First-principles data

Within DFT-r2SCAN, N32Ti15Zn17 (P1) is found to have a conventional cell volume (Z = 1) of 765.4 Å³.
Within optB88-vdW, SeTeZr2 (Imma) is found to have a conventional cell volume of 398.6 Å³ and a number of formula units Z of 4.
Within r2SCAN+rVV10, Na17Li3H2(CH3)2(CN2)8 (P1) is found to have a conventional cell volume of 631.8 Å³ and a number of atoms in the cell of 54.
Within DFT-HSE06, Au2SiTe4Zn (I-4) is found to have a conventional cell volume (Z = 2) of 467.8 Å³ and a volume per atom of 29.24 Å³.
Within r2SCAN+U, CoMgO3 (P-1) is found to have a conventional cell volume (Z = 2) of 93.70 Å³.
Within DFT-HSE06, AlInLa2O6 (P21/c) is found to have a conventional cell volume of 249.0 Å³, a number of atoms in the cell of 20 and a volume per atom of 12.45 Å³.
Within PET-MAD-S 1.6 (machine-learned potential), Ge2Pb5Sn3 (Imm2) is found to have a conventional cell volume (20 atoms) of 716.0 Å³.
Within DFT-r2SCAN, Cs3WO3N (P213) is found to have a conventional cell volume of 800.0 Å³ and a number of formula units Z of 4.